RhV (Cmmm) by PBEsol+DMFT → electronic heat capacity coefficient γ 5.994 mJ/(mol K²)
MgNi (P4/mmm) by PBEsol+DMFT → electronic heat capacity coefficient γ 3.116 mJ/(mol K²)